DFT results

Cd31SiSe24S8 (Cm, #8); HSEsol; computed band gap: 0.84 eV
strontium copper fluoride SrCu2F11 (I4/mcm, #140); HSE06; computed band gap: 2.44 eV